Computed values

Formula; Space group; Case; Theory; Remark; Result
intermetallic La12Ni6Pb; Im-3; -; r2SCAN, harmonic; -; "band-edge frequency ratio f_upper/f_lower of the first phononic bandgap calculated with r2SCAN (1 if no gap exists) 1; ZPVE (r²SCAN) 14.5 meV per atom; DFT (r2SCAN) vibrational entropy at T = 298 K 998 J/(mol K)"
Ti2C (titanium carbide); Pn-3m; double counting: fixed, bands: pbesol, kelvin: 600; PBEsol+DMFT at 600 K with a fixed double counting; -; "relative DMFT spectral weight of the magnetic ions at the poorer gap edge (taken as 0 for no gap or a gap set by a wide band) 0.00 %; electronic heat capacity coefficient by DMFT 13.5 mJ/(mol K²)"
BeGeN2; Pna2_1; -; r2SCAN, harmonic, at constant volume; -; harmonic heat capacity at 298 K by r2SCAN 58.0 J/(mol K)
TiVS4; P2/m; -; PBEsol+DMFT; -; electronic specific heat coefficient C_el/T 15.300 mJ/(mol K²)
Mg3Nb2O8 (magnesium niobium oxide); C2/m; -; r2SCAN; -; "phonon entropy S_ph(50 K) 9 J/(mol K); phonon entropy S_ph(100 K) 42 J/(mol K); phonon entropy S_ph(200 K) 134 J/(mol K); phonon entropy S_ph(298 K) 218 J/(mol K); phonon entropy S_ph(600 K) 408 J/(mol K); phonon entropy S_ph(1000 K) 564 J/(mol K)"
YNi2Tl; Pmma; -; r2SCAN; -; "energy above hull (E_hull) 10 meV per atom; cohesive energy per atom 4.21 eV/atom; total DOS at the Fermi energy 0.70 per eV per atom; unrenormalised electronic heat capacity coefficient 6.56 mJ/(mol K²); density 9.50 g/cm³; ΔH_f (incl. SOC) -0.356 eV/atom"
intermetallic Y2CoRhAl4; Amm2; -; r2SCAN; -; "energy above hull (E_hull) 33 meV per atom; cohesive energy per atom 4.78 eV/atom; total DOS at the Fermi energy 0.64 per eV per atom; unrenormalised electronic heat capacity coefficient 12.08 mJ/(mol K²); density 5.09 g/cm³"
intermetallic LiIr5Be6; Immm; -; r2SCAN; -; "energy above hull (E_hull) 9 meV per atom; cohesive energy per atom 5.55 eV/atom; total DOS at the Fermi energy 0.30 per eV per atom; unrenormalised electronic heat capacity coefficient 8.4 mJ/(mol K²); density 13.25 g/cm³; ΔH_f (incl. SOC) -0.531 eV/atom"
Ni12AlP3; P4/mmm; at 12 GPa; PBEsol+DMFT; -; electronic specific heat coefficient C_el/T 23.71 mJ/(mol K²)
intermetallic YTi4Ir5; P4/mmm; -; r2SCAN; -; "energy above hull (E_hull) 62 meV per atom; cohesive energy per atom 6.75 eV/atom; total DOS at the Fermi energy 0.81 per eV per atom; unrenormalised electronic heat capacity coefficient 19.2 mJ/(mol K²); density 12.97 g/cm³; ΔH_f (incl. SOC) -0.895 eV/atom"
intermetallic PdAuZn2; Fm-3m; -; r2SCAN; -; "energy above hull (E_hull) 9 meV per atom; cohesive energy per atom 3.02 eV/atom; total DOS at the Fermi energy 0.29 per eV per atom; unrenormalised electronic heat capacity coefficient 2.76 mJ/(mol K²); density 12.24 g/cm³; ΔH_f (incl. SOC) -0.411 eV/atom"
Li3NpSn2S6; C2/m; -; r2SCAN; -; "energy above hull (E_hull) 74 meV per atom; cohesive energy per atom 3.96 eV/atom; total DOS at the Fermi energy 0.31 per eV per atom; unrenormalised electronic heat capacity coefficient 8.9 mJ/(mol K²); density 4.58 g/cm³; ΔH_f (incl. SOC) -1.172 eV/atom"
HfPb2GeO8; Cmm2; -; r2SCAN; -; "lowest zone-center optical phonon frequency (negative if imaginary) 71.83 cm-1; direction-averaged CLTE at 300 K 4.056 ppm/°C; thermodynamic Grüneisen parameter γ_th at 300 K 0.873; heat capacity C_p at 300 K 232.8 J/(mol K); entropy S at T = 298.15 K 244.4 J/(mol K)"
intermetallic SrMgZn2In2; P-3m1; -; r2SCAN; -; "energy above hull (E_hull) 96 meV per atom; cohesive energy per atom 2.17 eV/atom; total DOS at the Fermi energy 0.32 per eV per atom; unrenormalised electronic heat capacity coefficient 4.50 mJ/(mol K²); density 5.52 g/cm³"
melt-quenched amorphous Hf58Cu42; -; -; r2SCAN; a learned potential made the glass; "S_vib at T = 300 K 4.91 k_B per atom; phonon zero-point energy 23.5 meV per atom"
Mg2PdPt; Fm-3m; -; r2SCAN; -; "energy above hull (E_hull) 6 meV per atom; cohesive energy per atom 4.12 eV/atom; total DOS at the Fermi energy 0.33 per eV per atom; unrenormalised electronic heat capacity coefficient 3.12 mJ/(mol K²); density 9.35 g/cm³; ΔH_f (incl. SOC) -0.799 eV/atom"